First-principles data

Compound & Space group & Theory & Result \\
\hline
Ca2BiMnO6 & C2/m & r²SCAN+U & unit-cell volume (Z = 2) 252.2 Å³; volume per atom 12.61 Å³ \\
CdHg4SeS4 & P1 & Stillinger-Weber (force field) & unit-cell volume 256.3 Å³; number of atoms in the cell 10 \\
CdCr2S4 thiospinel & - & PET-OMat-S (machine-learned potential) & unit-cell volume 1098 Å³; number of formula units Z 8; volume per atom 19.61 Å³ \\
CsRbK2Lu4P4O2 & Amm2 & r²SCAN & unit-cell volume 714.6 Å³; number of formula units Z 2 \\
CoAu4Mg3 & I4/mmm & r²SCAN & unit-cell volume (Z = 2) 264.7 Å³; volume per atom 16.54 Å³ \\
Ta2Se & P4/nmm & SCAN+rVV10 & unit-cell volume 112.4 Å³; number of formula units Z 2 \\
HfWO5 & Pmn21 & PET-MAD-S 1.6 (machine-learned potential) & unit-cell volume (Z = 2) 199.2 Å³; volume per atom 14.23 Å³ \\
ZrO2 & Pbcn & MACE-MPA-0 (machine-learned potential) & unit-cell volume 477.2 Å³; number of formula units Z 12 \\
RhLi7 & Fm-3m & LDA & unit-cell volume (32 atoms) 466.2 Å³ \\
ZnSe & P42/mnm & OFR2 & unit-cell volume 187.4 Å³; number of formula units Z 4 \\
MgZn2Cd3O6 & P3m1 & PBE & unit-cell volume 173.9 Å³; number of formula units Z 1 \\
ordered Cd0.5Zn0.5Se & P3m1 & LDA & unit-cell volume 98.26 Å³; number of atoms in the cell 4 \\
CSi2Ge & Pmn21 & PBEsol & unit-cell volume 122.0 Å³; number of atoms in the cell 8 \\
BaAs2 & Pc & r²SCAN & unit-cell volume 543.2 Å³; number of atoms in the cell 18; volume per atom 30.18 Å³ \\
Cu2Mg2CO & R3m & PBEsol & unit-cell volume (hexagonal axes, 18 atoms) 212.1 Å³ \\
Cd3PbSe4 & Pm-3m & PBEsol & unit-cell volume (Z = 1) 190.7 Å³; volume per atom 23.83 Å³ \\